YPd3Ga2 intermetallic (P63/mmc); r2SCAN meta-GGA; lightness (L*) 72; a* 6; CIELAB b* 7; metric chroma C*ab 9